fcc NbH2, [001] axis strained uniaxially by -2.4% by DFT-r2SCAN -> lowest optical-branch frequency at the BZ center (negative for an imaginary mode) 1054 cm⁻¹, phonon-limited basal-plane resistivity at 300 K 12.58 μΩ·cm, phonon-limited resistivity along the c axis at 300 K 15.38 μΩ·cm, λ_e-ph 0.472, electronic mean free path at T = 300 K 6.577 nm
antifluorite Rb2S in Fm-3m, at 8 GPa by DFT (LDA) -> lowest optical-branch frequency at the BZ center (negative for an imaginary mode) 118.4 cm⁻¹, orientationally averaged electronic relative permittivity ε_r,∞ 3.717, static refractive index n(0) averaged over directions 1.928, birefringence (n_e − n_o) 0.000